At the Boltzmann equation in the hybrid HSE06 level, Y3AgN (Imma) shows a share of the lattice thermal conductivity that is tunnelling between modes in HSE06 at 300 K of 5.95 % and a mean width of the phonons, as a share of their frequency, in HSE06 at 300 K of 1.9 %.